Formula, Space group, Functional, Result
NaMoTeO6, P-31c, r2SCAN, magnitude of the Mo spin magnetic moment with spin-orbit coupling 0.42 Bohr magnetons
MgCoIrAl, F-43m, r2SCAN, magnitude of the Co spin magnetic moment with spin-orbit coupling 1.26 Bohr magnetons
TlCoScF6, C2/m, r²SCAN+U, magnitude of the Co spin magnetic moment with spin-orbit coupling 2.62 Bohr magnetons
CuAuF5, C2/c, r²SCAN+rVV10, magnitude of the Cu spin magnetic moment with spin-orbit coupling 0.74 Bohr magnetons
iron tantalum selenide (FeTa2Se5), "Cmcm, no. 63", r²SCAN+rVV10, magnitude of the Fe spin magnetic moment with spin-orbit coupling 2.37 Bohr magnetons
MnAl2Sb2(PO4)6, "P2_1/c, no. 14", r²SCAN+U, magnitude of the Mn spin magnetic moment with spin-orbit coupling 4.33 Bohr magnetons; total spin moment (SOC included) 5.00 μB per formula unit
tantalum cobalt arsenide (Ta2CoAs), "P2_1/m, no. 11", r2SCAN, magnitude of the Co spin magnetic moment with spin-orbit coupling 0.66 Bohr magnetons; total spin moment (SOC included) 0.70 μB per formula unit
gadolinium cobalt osmium silicide (GdCoOsSi2), "I-4m2, no. 119", r2SCAN, magnitude of the Gd spin magnetic moment with spin-orbit coupling 7.05 Bohr magnetons
Tl2Fe3S4, Ibam, r2SCAN, magnitude of the Fe spin magnetic moment with spin-orbit coupling 3.19 Bohr magnetons; magnitude of the S spin magnetic moment with spin-orbit coupling 0.11 Bohr magnetons
thallium zinc iron fluoride (Tl2ZnFeF6), "Immm, no. 71", r²SCAN+U, magnitude of the Fe spin magnetic moment with spin-orbit coupling 3.50 Bohr magnetons
Mn-Pd-Pt compound Mn2Pd2Pt, "Immm, no. 71", r2SCAN, magnitude of the Mn spin magnetic moment with spin-orbit coupling 4.07 Bohr magnetons
PuSi, Pnma, r2SCAN, magnitude of the Pu spin magnetic moment with spin-orbit coupling 4.86 Bohr magnetons; total spin moment (SOC included) 5.68 μB per formula unit
NiTe5, Cmmm, r²SCAN+rVV10, magnitude of the Ni spin magnetic moment with spin-orbit coupling 0.27 Bohr magnetons
Mn2Au3, C2/m, r2SCAN, magnitude of the Mn spin magnetic moment with spin-orbit coupling 4.19 Bohr magnetons
titanium vanadium antimonide (TiVSb), "I4/mmm, no. 139", r2SCAN, magnitude of the V spin magnetic moment with spin-orbit coupling 1.03 Bohr magnetons
CuFeCm2O6, "P2_1/c, no. 14", r²SCAN+U, magnitude of the Cu spin magnetic moment with spin-orbit coupling 0.89 Bohr magnetons; magnitude of the Fe spin magnetic moment with spin-orbit coupling 3.79 Bohr magnetons; magnitude of the Cm spin magnetic moment with spin-orbit coupling 6.19 Bohr magnetons; total spin moment (SOC included) 3.00 μB per formula unit
BaSrLaWO6, "P222, no. 16", r²SCAN+U, magnitude of the W spin magnetic moment with spin-orbit coupling 0.41 Bohr magnetons
rubidium lithium protactinium sulfide (Rb2Li2PaS4), "C2/m, no. 12", r²SCAN+rVV10, magnitude of the Pa spin magnetic moment with spin-orbit coupling 0.85 Bohr magnetons
Ag3MnI2Cl6, "C2/m, no. 12", r²SCAN+U+rVV10, magnitude of the Ag spin magnetic moment with spin-orbit coupling 0.15 Bohr magnetons; magnitude of the Mn spin magnetic moment with spin-orbit coupling 3.98 Bohr magnetons; magnitude of the I spin magnetic moment with spin-orbit coupling 0.22 Bohr magnetons; total spin moment (SOC included) 2.80 μB per formula unit
SrNpVO6, P312, r²SCAN+U, magnitude of the Np spin magnetic moment with spin-orbit coupling 1.10 Bohr magnetons; magnitude of the V spin magnetic moment with spin-orbit coupling 0.75 Bohr magnetons; total spin moment (SOC included) 1.93 μB per formula unit
thallium barium niobium chloride (Tl2BaNbCl8), "P2/m, no. 10", r²SCAN+rVV10, magnitude of the Nb spin magnetic moment with spin-orbit coupling 0.62 Bohr magnetons
chromium manganese antimonide (CrMnSb2), "P-3m1, no. 164", r2SCAN, magnitude of the Cr spin magnetic moment with spin-orbit coupling 3.40 Bohr magnetons; magnitude of the Mn spin magnetic moment with spin-orbit coupling 3.95 Bohr magnetons; magnitude of the Sb spin magnetic moment with spin-orbit coupling 0.21 Bohr magnetons; total spin moment (SOC included) 7.07 μB per formula unit
V2Sb(PO4)3, "C2/c, no. 15", r²SCAN+U, magnitude of the V spin magnetic moment with spin-orbit coupling 1.51 Bohr magnetons
calcium iridium oxide (Ca3IrO6), "P2_1/c, no. 14", r2SCAN, magnitude of the Ir spin magnetic moment with spin-orbit coupling 1.10 Bohr magnetons; magnitude of the O spin magnetic moment with spin-orbit coupling 0.16 Bohr magnetons
Mn-Pd-Pt compound Mn2PdPt9, "P4/mmm, no. 123", r2SCAN, magnitude of the Mn spin magnetic moment with spin-orbit coupling 4.07 Bohr magnetons
Rb3Y2PuO6, C2/m, r2SCAN, magnitude of the Pu spin magnetic moment with spin-orbit coupling 4.21 Bohr magnetons
palladium hafnium fluoride (Pd2HfF8), "C2/m, no. 12", r2SCAN, magnitude of the Pd spin magnetic moment with spin-orbit coupling 1.38 Bohr magnetons
KCaUBr6, P-31c, r²SCAN+U, magnitude of the U spin magnetic moment with spin-orbit coupling 2.68 Bohr magnetons; total spin moment (SOC included) 2.90 μB per formula unit
Y2FeIrGa4, Amm2, r2SCAN, magnitude of the Fe spin magnetic moment with spin-orbit coupling 2.66 Bohr magnetons
Ni-Ru-Pt compound Ni3Ru2Pt4, "C2/m, no. 12", r2SCAN, magnitude of the Ni spin magnetic moment with spin-orbit coupling 0.72 Bohr magnetons; magnitude of the Ru spin magnetic moment with spin-orbit coupling 0.88 Bohr magnetons; magnitude of the Pt spin magnetic moment with spin-orbit coupling 0.16 Bohr magnetons; total spin moment (SOC included) 4.42 μB per formula unit
lithium protactinium oxide (LiPa4O10), "I4/m, no. 87", r2SCAN, magnitude of the Pa spin magnetic moment with spin-orbit coupling 0.10 Bohr magnetons; total spin moment (SOC included) 0.49 μB per formula unit
Rb2LiUCl6, Fm-3m, r²SCAN+U, magnitude of the U spin magnetic moment with spin-orbit coupling 2.59 Bohr magnetons; total spin moment (SOC included) 2.90 μB per formula unit